{"formula": "P3121 BeF2(10-10) on Pnma Ca2SiO4(100)", "xc": "r2SCAN+rVV10", "shortest distance across [Å]": 1.53}
{"formula": "cubic TmIn3(110)/cubic Bi2Sn2O7(110)", "xc": "r2SCAN+rVV10", "shortest distance across [Å]": 2.02, "interface dipole [eV]": -0.64}
{"formula": "cubic Fe(110)/tetragonal AlInP2(100) [zincblende (110)]", "xc": "r2SCAN+rVV10", "shortest distance across [Å]": 2.29, "interface dipole [eV]": 0.470}
{"formula": "trigonal PtSe2(0001)/cubic Ca3PN(110)", "xc": "r2SCAN+rVV10", "shortest distance across [Å]": 2.86, "interface dipole [eV]": 2.77}
{"formula": "hexagonal Pm(0001)/orthorhombic Ca3GeO(121)", "xc": "r2SCAN+rVV10", "shortest distance across [Å]": 2.48, "interface dipole [eV]": 1.67}
{"formula": "tetragonal MnPt(110)/hexagonal CdS(10-10)", "xc": "r2SCAN+rVV10", "shortest distance across [Å]": 2.36, "interface dipole [eV]": -0.35}
{"formula": "rhombohedral Sb(0001)/cubic ZnS(110)", "xc": "r2SCAN+rVV10", "shortest distance across [Å]": 2.90, "interface dipole [eV]": -0.55}
{"formula": "tetragonal Pt3Ge(211)/cubic MgO(100)", "xc": "r2SCAN+rVV10", "shortest distance across [Å]": 1.95, "interface dipole [eV]": 1.79}
{"formula": "cubic CuAu3(100)/tetragonal BaWO4(001)", "xc": "r2SCAN+rVV10", "shortest distance across [Å]": 2.10, "interface dipole [eV]": 1.11}
{"formula": "cubic GaSb(110)/cubic C(110)", "xc": "r2SCAN+rVV10", "shortest distance across [Å]": 1.98}
{"formula": "monoclinic TaSe3(001)/cubic InP(110)", "xc": "r2SCAN+rVV10", "shortest distance across [Å]": 2.33, "interface dipole [eV]": 1.20}
{"formula": "SiO2(110) [I-42d]/monoclinic Ta2O5(111)", "xc": "r2SCAN+rVV10", "shortest distance across [Å]": 1.66}